Calculated properties

Nb1 Pt3 [#11] by r2SCAN -> elastic constant (C44) 77.7 GPa, elastic constant (C55) 96.8 GPa, elastic constant (C66) 113 GPa, elastic constant (C15) 13.5 GPa, elastic constant (C25) -11.4 GPa, elastic constant (C35) -3.1 GPa
Ni4 Zn8 Zr1 [#139] by r2SCAN -> elastic constant (C11) 264 GPa, elastic constant (C12) 76.3 GPa, elastic constant (C13) 79.5 GPa, elastic constant (C33) 243 GPa, elastic constant (C44) 60.6 GPa, elastic constant (C66) 34.9 GPa
Ti2Zn3Al3 [Pmmm] by r2SCAN -> elastic constant (C44) 93.0 GPa, elastic constant (C55) 92.0 GPa, elastic constant (C66) 97.1 GPa
Fe1 Ni9 Si2 [#123] by r2SCAN -> elastic constant (C11) 337 GPa, elastic constant (C12) 171 GPa, elastic constant (C13) 178 GPa, elastic constant (C33) 331 GPa, elastic constant (C44) 146 GPa, elastic constant (C66) 144 GPa